When Br6 La1 Sr1 Tl1 (space group P-31c) is calculated with r2SCAN+rVV10, the Tl 6s PDOS per atom integrated over occupied states is 2.0, the DOS-weighted average of E − E_VBM over occupied Tl 6s states is -3.27 eV, the Tl 6p PDOS per atom integrated over occupied states is 0.8, the La 5d PDOS per atom integrated over occupied states is 1.6, the La 4f PDOS per atom integrated over occupied states is 0.2 and the DOS-weighted average of E − E_VBM over occupied La 4f states is -1.25 eV.
When Bi2 In1 (space group I4/mmm) is calculated with r2SCAN+rVV10, the Bi 6p-band center vs. E_F (occupied states) is -2.61 eV.
We ran DFT-r2SCAN on Mg1 Pt6 Zn8 (space group R-3) and found that its Pt 5d PDOS per atom integrated over occupied states is 9.4, its Pt 5d-band center vs. E_F (occupied states) is -3.31 eV, its Zn 3d PDOS per atom integrated over occupied states is 10 and its Zn 3d-band center vs. E_F (occupied states) is -7.20 eV.
We ran r2SCAN+U+rVV10 on CdNi2Cl6 (space group P-31m) and found that its V/N is 22 Å^3/atom.
We ran HSE06 with spin–orbit coupling on electrons in the conduction band of Ba1 Bi1 N1 O5 (space group Cm) and found that its thermoelectric power at room temperature and a carrier density of 1e+18 cm⁻³ is -619 μV K⁻¹, its thermoelectric power at room temperature and a carrier density of 1e+19 cm⁻³ is -421 μV K⁻¹, its thermoelectric power at room temperature and a carrier density of 1e+20 cm⁻³ is -228 μV K⁻¹ and its thermoelectric power at room temperature and a carrier density of 1e+21 cm⁻³ is -73 μV K⁻¹.
When the (111) surface of Ru2MnGe (space group Fm-3m) (ending in half a plane of Ru over Ge and, on the other side, ending in half a plane of Ru over Mn) is calculated with DFT-r2SCAN, the average surface energy is 2.55 J/m^2 and the mean tensile surface stress averaged over in-plane directions is 2.2 N/m.
When Ga2 In4 S1 Se5 (space group P3m1) (at 2 GPa) is calculated with GLLB-SC, the directionally averaged hole effective mass (harmonic mean) is 0.235 m0.
We ran r2SCAN+rVV10 with HSE06 band edges on P21/c SrNb2O6(010) on F-43m ZnSe(110) and found that its E_v(film) - E_v(substrate) is -2.40 eV and its E_c(film) - E_c(substrate) is -0.229 eV.
We ran DFT-r2SCAN on a statistically disordered mixed crystal of Y0.762Hf0.238NiAl (space group P-62m) and found that its mixing energy per atom (ΔE_mix) is 14.6 meV atom⁻¹, its mixing enthalpy interaction parameter is 0.241 eV per shared site, its volumetric mass density is 6.24 g/cc and its excess volume relative to Vegard's law is -0.2 %.
When Al1 Ca2 Rh5 Si2 (space group P4/mbm) is calculated with DFT-r2SCAN, the intensity reflection coefficient at 450 nm is 42 %, the intensity reflection coefficient at 550 nm is 51 %, the intensity reflection coefficient at 633 nm is 54 % and the intensity reflection coefficient at 650 nm is 53 %.
We ran DFT-r2SCAN on Ag1 Au2 Zn1 (space group Immm) and found that its electronic density of states at the Fermi level N(E_F) is 0.29 per eV per atom.
We ran DFT-HSE06 on C6H5Ag2BrO5S (space group P2_1/c) and found that its calculated VBM–CBM gap is 3.5 eV.
We ran DFT-r2SCAN on HfNbIn2 (space group P4/mmm) and found that its ε″ (interband, 3 eV) is 14 and its ε″ (interband, 5 eV) is 12.
When R-3m YOF(0001) on P63/mmc WS2(0001) is calculated with r2SCAN+rVV10 with HSE06 band edges, the E_v(film) - E_v(substrate) is -2.23 eV and the E_c(film) - E_c(substrate) is 2.93 eV.
We ran DFT-r2SCAN on BaLaPd4Sn2 (space group P-6m2) and found that its reflectance trough wavelength is 600 nm and its reflectance at the dip is 36 %.
We ran r2SCAN+rVV10 on CaAl4O7 (110) (C2/c) on an Y2Si2O7 (110) (C2/m) substrate and found that its ideal work of separation (W_sep) is 1.71 J/m^2, its closest atomic contact across the interface is 1.77 Å and its potential step due to the interface dipole is -0.32 eV.
When Mg13 Rh1 (space group C2/m) is calculated with DFT-r2SCAN, the (ρλ)_max (worst transport axis) is 20.7 ×10⁻¹⁶ Ω m².
We ran DFT-r2SCAN on Fe3Co3Ge2 (space group Pmmm) and found that its Fe-3d N(E_F) per eV per Fe atom is 0.28, its Co-3d N(E_F) per eV per Co atom is 0.28, its Ge-4s N(E_F) per eV per Ge atom is 0.022 and its Ge-4p N(E_F) per eV per Ge atom is 0.20.
When VSb3(PO4)6 (space group P1) is calculated with r2SCAN+U, the bulk elastic modulus is 68 GPa.
We ran PET-OMAD-S+D3(BJ) (machine-learned potential) on the neutral antimony vacancy (site 5 of 8) in ordered In0.5Ga0.25Al0.25Sb (space group Pm) (32-atom cell, from the pure elements) and found that its E_form is 1.9 eV.
We ran DFT-r2SCAN on Bi2MgO6 (space group P42/mnm) and found that its shear elastic modulus is 70.2 GPa, its Young's modulus is 181 GPa, its Poisson coefficient is 0.29, its volumetric mass density is 7.81 g/cc, its bulk modulus −V(∂P/∂V) is 139 GPa and its A^U is 1.7.
We ran DFT-r2SCAN on Fe7Ga12 (space group P-1) and found that its V/N is 14 Å^3/atom.
We ran DFT-r2SCAN on AgAuF4 (space group Fddd) and found that its E_g (r2SCAN, no SOC) is 1.61 eV.
We ran r2SCAN+rVV10 on Cl5 Tl3 Zn1 (213) (space group I4/mcm) and found that its surface energy σ is 0.3 J/m^2.
We ran r2SCAN0 on Ag2 Rb1 S4 Sb1 (space group P3_221) and found that its E_form is -0.6 eV/atom.
When Mg2 Pd1 Pt3 Si4 (space group P-4m2) is calculated with DFT-r2SCAN, the mean Bader atomic volume of magnesium is 6.4 Å3, the mean Bader atomic volume of palladium is 18.2 Å3, the mean Bader atomic volume of platinum is 26.8 Å3 and the mean Bader atomic volume of silicon is 12.6 Å3.
When Pd3Cu2Zn4 (space group C2/m) is calculated with DFT-r2SCAN, the (ρλ)_max (worst transport axis) is 12.5 ×10⁻¹⁶ Ω m².
When Ni7 Pd1 Si8 (space group Cm) (+2% biaxial strain in the (010) plane) is calculated with DFT-r2SCAN, the longest Ni bond length in the first coordination shell is 2.768 Å and the relative change in the (010) interplanar spacing is -3.249 %.
When Co1 F2 (space group Pnma) is calculated with r2SCAN+U, the antiferromagnetic-to-paramagnetic transition temperature is 20 K, the mean-field ordering temperature is 30 K, the Curie-Weiss temperature θ_CW is -26 K, the energy span of the magnon dispersion is 5.5 meV and the maximum spin-wave velocity is 1.6 km/s. As measured, Co1 F2 (P42/mnm) has a Curie-Weiss temperature of -53 K. As measured, Co1 F2 (rutile, P42/mnm) has a Néel temperature of 38 K (approximate).
We ran DFT-r2SCAN on 21R-SiC and found that its ordinary index of refraction n_o (E ⊥ c) is 2.558 and its refractive index for polarisation parallel to the c-axis is 2.592. Experiment gives SiC (6H, P63mc) a refractive index of 2.65 (at 620 nm, in the basal plane, 293 K) and a refractive index of 2.68 (at 620 nm, along c, 293 K).
When chalcopyrite AgInSe2 (-1.5% uniaxial strain along [110]) is calculated with HSE03, the calculated VBM–CBM gap is 0.8 eV. Measurements on unstrained AgInSe2 (I-42d) find a band gap of 1.18 eV.
When interstitial oxygen in B5 Lu3 O12 (space group Pmna) is calculated with r2SCAN with HSE06 band edges, the unpaired electron count at charge +2 is 0.00, the unpaired electron count at charge +1 is 1, the unpaired electron count at charge 0 is 0.00, the unpaired electron count at charge -1 is 1 and the unpaired electron count at charge -2 is 0.00.